DFT results

rhombohedral Co₃RuGe₃Si (R3, rhombohedral), neutral Ru_Ge center, simulation box of 32 atoms
functional: DFT-LDA
electronic DOS in a window of about ±0.4 eV centered on the Fermi energy: 0.777 states/eV per atom
net spin magnetic moment per cell: 0.004 μB
largest local spin magnetic moment μ_spin: 0.003 μB

Ca3NiZn (C2/m)
functional: r²SCAN
Re εr at 633 nm wavelength: -8.1
imaginary part of the dielectric constant at a wavelength of 633 nm: 10